First-principles data

## CuCoFeF6 in P42nm, at 300 K
r2SCAN+U results
κL: 3.0 W/(m K)
monoisotopic lattice thermal conductivity: 3.0 W/(m K)
lattice thermal conductivity κL for 100 nm grains: 2.7 W/(m K)
phonon thermal diffusivity: 0.96 mm²/s
heat capacity at constant volume (Cv): 3.09 MJ/(m³ K)
heat-capacity-weighted anharmonic linewidth (% of frequency): 5.5

## Cu2ZnSiTe2Se2 in Fmm2, #42, at 300 K
r²SCAN results
κL: 5.4 W/(m K)
monoisotopic lattice thermal conductivity: 5.5 W/(m K)
lattice thermal conductivity κL for 100 nm grains: 2.6 W/(m K)
phonon thermal diffusivity: 3.3 mm²/s
heat capacity at constant volume (Cv): 1.64 MJ/(m³ K)
heat-capacity-weighted anharmonic linewidth (% of frequency): 2.0

## AgMgRhF6 in P-31c, #163, at 300 K
r²SCAN results
κL: 2.1 W/(m K)
monoisotopic lattice thermal conductivity: 2.1 W/(m K)
lattice thermal conductivity κL for 100 nm grains: 1.8 W/(m K)
phonon thermal diffusivity: 0.85 mm²/s
heat capacity at constant volume (Cv): 2.50 MJ/(m³ K)
heat-capacity-weighted anharmonic linewidth (% of frequency): 2.5

## trirutile Al2TeO6, at 600 K
r²SCAN results
κL: 14 W/(m K)
monoisotopic lattice thermal conductivity: 14 W/(m K)
lattice thermal conductivity κL for 100 nm grains: 9.5 W/(m K)
phonon thermal diffusivity: 3.6 mm²/s
heat capacity at constant volume (Cv): 3.82 MJ/(m³ K)
heat-capacity-weighted anharmonic linewidth (% of frequency): 1.5

## Mg3MnSe4 in Pmn21, #31, at 300 K
r2SCAN+rVV10 results
κL: 13 W/(m K)
monoisotopic lattice thermal conductivity: 13 W/(m K)
lattice thermal conductivity κL for 100 nm grains: 6.1 W/(m K)
phonon thermal diffusivity: 8.6 mm²/s
heat capacity at constant volume (Cv): 1.49 MJ/(m³ K)
heat-capacity-weighted anharmonic linewidth (% of frequency): 0.92

## Ca3CuRhO6 in C2/c, #15, at 600 K
r²SCAN results
phonon thermal conductivity along the a axis: 2.4 W/(m K)
lattice thermal conductivity along the b axis: 1.6 W/(m K)
lattice thermal conductivity along [001]: 2.5 W/(m K)

## Nb2NiSe2S4 in C2/m, #12, at 300 K
r2SCAN+rVV10 results
κL: 16 W/(m K)
monoisotopic lattice thermal conductivity: 17 W/(m K)
lattice thermal conductivity κL for 100 nm grains: 8.7 W/(m K)
phonon thermal diffusivity: 8.8 mm²/s
heat capacity at constant volume (Cv): 1.87 MJ/(m³ K)
heat-capacity-weighted anharmonic linewidth (% of frequency): 0.69

## RuBi4I2 in I4/m, #87, at 300 K
r2SCAN+rVV10 results
phonon thermal conductivity along the a axis: 0.53 W/(m K)
lattice thermal conductivity along the b axis: 0.53 W/(m K)
lattice thermal conductivity along [001]: 1.7 W/(m K)

## Sr5Au2O8 in I4/mmm, at 300 K
r²SCAN results
κL: 4.6 W/(m K)
monoisotopic lattice thermal conductivity: 4.7 W/(m K)
lattice thermal conductivity κL for 100 nm grains: 3.4 W/(m K)
phonon thermal diffusivity: 2.0 mm²/s
heat capacity at constant volume (Cv): 2.34 MJ/(m³ K)
heat-capacity-weighted anharmonic linewidth (% of frequency): 2.6

## LaY7O12 in C2/c, #15, at 300 K
r²SCAN results
phonon thermal conductivity along the a axis: 7.9 W/(m K)
lattice thermal conductivity along the b axis: 8.0 W/(m K)
lattice thermal conductivity along [001]: 8.0 W/(m K)

## LaCuSe2 in P21/c, #14, at 300 K
r²SCAN results
κL: 1.3 W/(m K)
monoisotopic lattice thermal conductivity: 1.3 W/(m K)
lattice thermal conductivity κL for 100 nm grains: 0.98 W/(m K)
phonon thermal diffusivity: 0.73 mm²/s
heat capacity at constant volume (Cv): 1.72 MJ/(m³ K)
heat-capacity-weighted anharmonic linewidth (% of frequency): 5.7

## CuGe2P3 in Cc, #9, at 600 K
r²SCAN results
κL: 17 W/(m K)
monoisotopic lattice thermal conductivity: 17 W/(m K)
lattice thermal conductivity κL for 100 nm grains: 7.8 W/(m K)
phonon thermal diffusivity: 8.1 mm²/s
heat capacity at constant volume (Cv): 2.09 MJ/(m³ K)
heat-capacity-weighted anharmonic linewidth (% of frequency): 1.6

## TbBi2O4I in P4/mmm, #123, at 600 K
r²SCAN results
κL: 2.7 W/(m K)
monoisotopic lattice thermal conductivity: 2.7 W/(m K)
lattice thermal conductivity κL for 100 nm grains: 2.3 W/(m K)
phonon thermal diffusivity: 1.3 mm²/s
heat capacity at constant volume (Cv): 2.14 MJ/(m³ K)
heat-capacity-weighted anharmonic linewidth (% of frequency): 6.7

## Ba4HfAs4 in P42/nmc, at 600 K
r2SCAN+rVV10 results
κL: 0.70 W/(m K)
monoisotopic lattice thermal conductivity: 0.70 W/(m K)
lattice thermal conductivity κL for 100 nm grains: 0.58 W/(m K)
phonon thermal diffusivity: 0.59 mm²/s
heat capacity at constant volume (Cv): 1.18 MJ/(m³ K)
heat-capacity-weighted anharmonic linewidth (% of frequency): 5.4

## Sr5CaS6 in C2/m, at 300 K
r2SCAN+rVV10 results
phonon thermal conductivity along the a axis: 7.7 W/(m K)
lattice thermal conductivity along the b axis: 7.4 W/(m K)
lattice thermal conductivity along [001]: 7.9 W/(m K)

## KPrSiS4 in P21, #4, at 600 K
r2SCAN+rVV10 results
κL: 0.56 W/(m K)
monoisotopic lattice thermal conductivity: 0.56 W/(m K)
lattice thermal conductivity κL for 100 nm grains: 0.51 W/(m K)
phonon thermal diffusivity: 0.35 mm²/s
heat capacity at constant volume (Cv): 1.59 MJ/(m³ K)
heat-capacity-weighted anharmonic linewidth (% of frequency): 7.3

## Cu2SiSe3 in Cmc21, #36, at 300 K
r²SCAN results
phonon thermal conductivity along the a axis: 4.0 W/(m K)
lattice thermal conductivity along the b axis: 4.0 W/(m K)
lattice thermal conductivity along [001]: 4.6 W/(m K)

## BiFeO4 in I41md, at 300 K
r2SCAN+U results
phonon thermal conductivity along the a axis: 10 W/(m K)
lattice thermal conductivity along the b axis: 10 W/(m K)
lattice thermal conductivity along [001]: 13 W/(m K)

## ordered SrTe0.25Se0.75 in P2/c, #13, at 600 K
r2SCAN+rVV10 results
κL: 3.0 W/(m K)
monoisotopic lattice thermal conductivity: 3.0 W/(m K)
lattice thermal conductivity κL for 100 nm grains: 2.3 W/(m K)
phonon thermal diffusivity: 2.3 mm²/s
heat capacity at constant volume (Cv): 1.28 MJ/(m³ K)
heat-capacity-weighted anharmonic linewidth (% of frequency): 2.4

## lithium beryllium silicate (Li2BeSiO4) in Pc, #7, at 600 K
r²SCAN results
phonon thermal conductivity along the a axis: 12 W/(m K)
lattice thermal conductivity along the b axis: 11 W/(m K)
lattice thermal conductivity along [001]: 12 W/(m K)

## Mg14NiMnO16 in P4/mmm, at 600 K
r2SCAN+U results
phonon thermal conductivity along the a axis: 13 W/(m K)
lattice thermal conductivity along the b axis: 13 W/(m K)
lattice thermal conductivity along [001]: 13 W/(m K)

## Nb2RuPtSn2 in I-42d, at 600 K
r²SCAN results
κL: 5.7 W/(m K)
monoisotopic lattice thermal conductivity: 5.8 W/(m K)
lattice thermal conductivity κL for 100 nm grains: 3.7 W/(m K)
phonon thermal diffusivity: 2.8 mm²/s
heat capacity at constant volume (Cv): 2.05 MJ/(m³ K)
heat-capacity-weighted anharmonic linewidth (% of frequency): 0.99

## Zn2MnSe3 in Cc, #9, at 300 K
r²SCAN results
phonon thermal conductivity along the a axis: 12 W/(m K)
lattice thermal conductivity along the b axis: 11 W/(m K)
lattice thermal conductivity along [001]: 12 W/(m K)

## HfZrTiPd4As4 in Pm, #6, at 600 K
r²SCAN results
remark: metallic, and in good metals electrons carry most of the heat; the lattice part leaves out scattering by electrons, so may be too high
κL: 1.5 W/(m K)
monoisotopic lattice thermal conductivity: 1.5 W/(m K)
lattice thermal conductivity κL for 100 nm grains: 1.1 W/(m K)
phonon thermal diffusivity: 0.63 mm²/s
heat capacity at constant volume (Cv): 2.33 MJ/(m³ K)
heat-capacity-weighted anharmonic linewidth (% of frequency): 4.0